Simulation summary

- YbAu2Si2 (#139): r2SCAN unit cell volume 184.7 Å³, number of atoms in the cell 10
- PtTiF7 (#15): r2SCAN+rVV10 unit cell volume (72 atoms) 972.0 Å³
- CoCuAs (#129): r2SCAN unit cell volume 78.72 Å³, number of formula units Z 2
- MgCdZn4Te6 (#156): r2SCAN unit cell volume 365.8 Å³, number of formula units Z 1
- PbHgS2 (R3m): MACE-MPA-0 (machine-learned potential) unit cell volume (hexagonal axes) 382.2 Å³, number of atoms in the cell 12
- Co2NiSi6 (#164): SevenNet-0 (machine-learned potential) unit cell volume (9 atoms) 117.1 Å³
- Co3NiSiGe (#6): MACE-MPA-0 (machine-learned potential) unit cell volume 133.7 Å³, number of formula units Z 2, volume per atom 11.14 Å³
- Y6InAgZn4 (#139): HSE06 unit cell volume (24 atoms) 574.8 Å³
- α-quartz GeO2 (P3121): MACE-MPA-0 (a learned potential that was trained on PBE), at its own relaxed structure and not DFT's unit cell volume (Z = 3) 129.3 Å³, volume per atom 14.37 Å³
- La4YCu (#63): r2SCAN unit cell volume (Z = 4) 786.2 Å³, volume per atom 32.76 Å³
- C5H3N3O5 (#33): r2SCAN+rVV10 unit cell volume 631.7 Å³, number of formula units Z 4
- Hg5SeTe4 (Cm): MACE-MPA-0 (machine-learned potential) unit cell volume (20 atoms) 717.0 Å³, volume per atom 35.85 Å³